First-principles data

Sc4GaSe2S (P2/m) by r²SCAN → intensity reflection coefficient at 450 nm 33 %, intensity reflection coefficient at 550 nm 39 %, intensity reflection coefficient at 633 nm 43 %, intensity reflection coefficient at 650 nm 44 %